Simulation summary

crystal  symmetry  method  result  measured
C9H8N2O2S  No. 4  r2SCAN+rVV10  energy above the convex hull 295 meV/atom; atomization energy per atom 4.95 eV atom⁻¹; theoretical density 1.57 g/cm^3  -
Ag2CuAlF6  No. 12  r²SCAN  energy above the convex hull 95 meV/atom; atomization energy per atom 4.11 eV atom⁻¹; theoretical density 5.33 g/cm^3  -
K2TcBr6  No. 225  r2SCAN+rVV10  energy above the convex hull 6 meV/atom; atomization energy per atom 3.20 eV atom⁻¹; theoretical density 4.01 g/cm^3  -
PuHI2  R3m  r2SCAN+rVV10  energy above the convex hull 0.0 meV/atom; atomization energy per atom 3.46 eV atom⁻¹; theoretical density 7.46 g/cm^3; ΔE_f with SOC -1.191 eV atom⁻¹  -
lithium metagermanate  No. 36  r²SCAN  energy above the convex hull 5 meV/atom; atomization energy per atom 4.72 eV atom⁻¹; theoretical density 3.53 g/cm^3  density = 3.5 g/cm³ (single crystal, 293 K, ultrasonic velocity)
GdSiBO5  No. 144  r²SCAN  energy above the convex hull 1 meV/atom; atomization energy per atom 6.84 eV atom⁻¹; theoretical density 5.34 g/cm^3  -
Na2B2S5  No. 62  r²SCAN  energy above the convex hull 0.0 meV/atom; atomization energy per atom 4.08 eV atom⁻¹; theoretical density 1.95 g/cm^3  -
antimony trichloride difluoride  No. 82  r2SCAN+rVV10  energy above the convex hull 0.0 meV/atom; atomization energy per atom 2.96 eV atom⁻¹; theoretical density 3.09 g/cm^3; ΔE_f with SOC -1.538 eV atom⁻¹  -
Mo2O2(PO4)(P2O7)  No. 14  r2SCAN+U  energy above the convex hull 1 meV/atom; theoretical density 2.90 g/cm^3  -
TlNpPuO6  No. 12  r2SCAN+U  energy above the convex hull 149 meV/atom; theoretical density 7.47 g/cm^3  -
RbKZnH4  No. 63  r²SCAN  energy above the convex hull 28 meV/atom; atomization energy per atom 2.07 eV atom⁻¹; theoretical density 2.52 g/cm^3  -
vanadium(IV) oxide  No. 61  r2SCAN+U  energy above the convex hull 6 meV/atom; theoretical density 4.47 g/cm^3  VO2 (P21/c): density = 4.68 g/cm³
C13H16O2  No. 5  r2SCAN+rVV10  energy above the convex hull 138 meV/atom; atomization energy per atom 4.82 eV atom⁻¹; theoretical density 1.26 g/cm^3  -
K2Pb5Cl12  No. 12  r2SCAN+rVV10  energy above the convex hull 92 meV/atom; atomization energy per atom 3.30 eV atom⁻¹; theoretical density 4.49 g/cm^3; ΔE_f with SOC -1.480 eV atom⁻¹  -
KLiPbS2  No. 12  r2SCAN+rVV10  energy above the convex hull 41 meV/atom; atomization energy per atom 3.47 eV atom⁻¹; theoretical density 4.05 g/cm^3; ΔE_f with SOC -1.072 eV atom⁻¹  -
CsTiI2Cl  No. 63  r2SCAN+U+rVV10  energy above the convex hull 0.0 meV/atom; theoretical density 4.31 g/cm^3; ΔE_f with SOC -1.604 eV atom⁻¹  -
GeAsP  No. 1  r2SCAN+rVV10  energy above the convex hull 108 meV/atom; atomization energy per atom 3.49 eV atom⁻¹; theoretical density 4.41 g/cm^3  -
CuMg2F6  No. 64  r²SCAN  energy above the convex hull 86 meV/atom; atomization energy per atom 4.48 eV atom⁻¹; theoretical density 3.92 g/cm^3  -
Cs2NaMn(CN)6  No. 14  r²SCAN  energy above the convex hull 138 meV/atom; atomization energy per atom 5.21 eV atom⁻¹; theoretical density 2.59 g/cm^3  -
Ba2CrH7  No. 15  r²SCAN  energy above the convex hull 0.0 meV/atom; atomization energy per atom 2.88 eV atom⁻¹; theoretical density 3.82 g/cm^3  -
K3Tl(SO4)2  No. 164  r²SCAN  energy above the convex hull 47 meV/atom; atomization energy per atom 4.21 eV atom⁻¹; theoretical density 3.56 g/cm^3; ΔE_f with SOC -1.819 eV atom⁻¹  -
C8H4Br2O2  No. 15  r2SCAN+rVV10  energy above the convex hull 384 meV/atom; atomization energy per atom 5.03 eV atom⁻¹; theoretical density 2.39 g/cm^3  -
LiMgScBr6  P-31c  r2SCAN+rVV10  energy above the convex hull 23 meV/atom; atomization energy per atom 3.64 eV atom⁻¹; theoretical density 3.91 g/cm^3  -
northupite (Na3Mg(CO3)2Cl)  -  r²SCAN  energy above the convex hull 0.0 meV/atom; atomization energy per atom 5.02 eV atom⁻¹; theoretical density 2.41 g/cm^3  density = 2.38 g/cm³ (northupite)